Calculated properties

GaAlO2 (R-3m) | r²SCAN, with independent particles | Im(ñ) of the film at 193 nm 0.65 | 193 nm refractive index (RI) of the film 1.55
Hf7TiO16 (P1) | r²SCAN with the gap of HSE06, with independent particles | Im(ñ) of the film at 193 nm 0.30 | 193 nm refractive index (RI) of the film 2.67